{"formula": "Na2SrTeI2", "sg": "I4/mmm", "xc": "r2SCAN+rVV10", "remark": "or more", "electron mass in the heaviest direction [mₑ]": 50}